Compound  Symmetry  Theory  Result
zinc chromium oxide (Zn₃CrO₆)  R3, rhombohedral  OFR2  volume of the unit cell (hexagonal axes) 317.0 Å³; number of atoms in the cell 30
Mg₃O(OH)₄  P3̄m1, trigonal  rev-vdW-DF2  cell volume (12 atoms) 101.2 Å³; volume per atom 8.430 Å³